First-principles data

PET-OMat-S (machine-learned potential) predicts that CaSi3Zn4 (space group P4/mmm) has an elastic constant C44 of 43.53 GPa, a Poisson's ratio (Hill average) of 0.306, a longitudinal speed of sound in a polycrystal of 4.912 km/s, a transverse speed of sound in a polycrystal of 2.596 km/s and an elastic Debye temperature of 329.5 K. PET-MAD-S 1.6 (machine-learned potential) predicts that Mg2Zn3Al (space group R-3m) has an elastic constant C44 of 21.85 GPa, a Poisson's ratio (Hill average) of 0.333, a longitudinal speed of sound in a polycrystal of 4.559 km/s, a transverse speed of sound in a polycrystal of 2.279 km/s and an elastic Debye temperature of 298.9 K. PET-OMat-S (machine-learned potential) gives Ba4MgTe5 (space group R-3m) an elastic constant C44 of 21.26 GPa, a Poisson's ratio (Hill average) of 0.306, a longitudinal speed of sound in a polycrystal of 3.127 km/s, a transverse speed of sound in a polycrystal of 1.653 km/s and an elastic Debye temperature of 160.1 K. MACE-MPA-0 (machine-learned potential) gives Ge5SnS5Te (space group P3m1) (remark: doubtful: it relaxed to a cell whose proportions differ from the given one's by over 8%) an elastic constant C44 of 18.82 GPa, a Poisson's ratio (Hill average) of 0.293, a longitudinal speed of sound in a polycrystal of 2.563 km/s, a transverse speed of sound in a polycrystal of 1.387 km/s and an elastic Debye temperature of 160.7 K. PET-OMat-S (machine-learned potential) gives Cd5Hg2S7 (space group R3m) an elastic constant C44 of 15.28 GPa, a Poisson's ratio (Hill average) of 0.348, a longitudinal speed of sound in a polycrystal of 3.764 km/s, a transverse speed of sound in a polycrystal of 1.817 km/s and an elastic Debye temperature of 204.3 K. PET-MAD-S 1.6 (machine-learned potential) predicts that Ga8Pt6Si (space group R-3) has an elastic constant C44 of 50.02 GPa, a Poisson's ratio (Hill average) of 0.363, a longitudinal speed of sound in a polycrystal of 4.087 km/s, a transverse speed of sound in a polycrystal of 1.895 km/s and an elastic Debye temperature of 250.9 K. SevenNet-0 (machine-learned potential) gives Al2Ga6Y (space group P6/mmm) an elastic constant C44 of 8.48 GPa, a Poisson's ratio (Hill average) of 0.438, a longitudinal speed of sound in a polycrystal of 3.571 km/s, a transverse speed of sound in a polycrystal of 1.187 km/s and an elastic Debye temperature of 151.9 K. SevenNet-l3i5 (machine-learned potential) predicts that CoGeW (space group P63mc) has an elastic constant C44 of 44.62 GPa, a Poisson's ratio (Hill average) of 0.374, a longitudinal speed of sound in a polycrystal of 4.602 km/s, a transverse speed of sound in a polycrystal of 2.062 km/s and an elastic Debye temperature of 289.7 K. PET-MAD-S 1.6 (machine-learned potential) predicts that C2InNb4P (space group P-6m2) has an elastic constant C44 of 104.4 GPa, a Poisson's ratio (Hill average) of 0.245, a longitudinal speed of sound in a polycrystal of 6.072 km/s, a transverse speed of sound in a polycrystal of 3.531 km/s and an elastic Debye temperature of 474.8 K. PET-MAD-S 1.6 (machine-learned potential) predicts that BrCdCl2K (space group P4/mmm) has an elastic constant C44 of 10.24 GPa, a Poisson's ratio (Hill average) of 0.309, a longitudinal speed of sound in a polycrystal of 3.910 km/s, a transverse speed of sound in a polycrystal of 2.054 km/s and an elastic Debye temperature of 221.1 K. PET-OMat-S (machine-learned potential) predicts that Nb2Ru5Ti3 (space group P4/mmm) has an elastic constant C44 of 86.16 GPa, a Poisson's ratio (Hill average) of 0.323, a longitudinal speed of sound in a polycrystal of 6.011 km/s, a transverse speed of sound in a polycrystal of 3.075 km/s and an elastic Debye temperature of 414.3 K. PET-OMat-S (machine-learned potential) gives Ta2WMo2 (space group I4mm) an elastic constant C44 of 71.14 GPa, a Poisson's ratio (Hill average) of 0.340, a longitudinal speed of sound in a polycrystal of 4.894 km/s, a transverse speed of sound in a polycrystal of 2.410 km/s and an elastic Debye temperature of 315.1 K. MACE-MPA-0 (machine-learned potential) gives AgMgPd2 (space group P4/mmm) an elastic constant C44 of 70.68 GPa, a Poisson's ratio (Hill average) of 0.329, a longitudinal speed of sound in a polycrystal of 4.313 km/s, a transverse speed of sound in a polycrystal of 2.180 km/s and an elastic Debye temperature of 286.7 K. PET-OMat-S (machine-learned potential) predicts that MnPtPdNi5 (space group P4/mmm) has an elastic constant C44 of 113.2 GPa, a Poisson's ratio (Hill average) of 0.307, a longitudinal speed of sound in a polycrystal of 5.134 km/s, a transverse speed of sound in a polycrystal of 2.710 km/s and an elastic Debye temperature of 390.7 K. SevenNet-l3i5 (machine-learned potential) predicts that CsIBr6 (space group R-3m) has an elastic constant C44 of 4.96 GPa, a Poisson's ratio (Hill average) of 0.310, a longitudinal speed of sound in a polycrystal of 1.771 km/s, a transverse speed of sound in a polycrystal of 0.929 km/s and an elastic Debye temperature of 87.84 K. PET-MAD-S 1.6 (machine-learned potential) gives Li2MgSe4Si (space group I-4) an elastic constant C44 of 23.50 GPa, a Poisson's ratio (Hill average) of 0.307, a longitudinal speed of sound in a polycrystal of 4.096 km/s, a transverse speed of sound in a polycrystal of 2.162 km/s and an elastic Debye temperature of 250.5 K.